r²SCAN gives Ta2ReBe2 (P4/mbm, no. 127) an average partial charge on tantalum by Bader partitioning of 0.86 e, an average partial charge on rhenium by Bader partitioning of -2.73 e and an average partial charge on beryllium by Bader partitioning of 0.94 e.